First-principles data

1. PrCr2B6 (Immm, #71): r²SCAN Drude plasma frequency 2.86 eV, RMS Fermi velocity 3.00 ×10⁵ m/s, figure of merit ρ0λ 19.9 ×10⁻¹⁶ Ω m², ħω_p,min 2.46 eV, largest principal plasma frequency 3.25 eV, resistivity scaling figure of merit ρλ for the best axis 15.7 ×10⁻¹⁶ Ω m²